We ran r²SCAN on Mg₂AgCd₈ in P4/mmm and found that its modulus of rigidity is 12 GPa and its E-modulus is 34 GPa.